Calculations on Ba4P2O (No. 64) (+1% equibiaxial strain in (001), other strain components zero) with PET-MAD-S 1.6 (machine-learned potential) yield an E(ε) − E(0) of 1.847 meV atom⁻¹ and a direction-averaged in-plane stress σ_ip (positive for tension) of 0.902 GPa.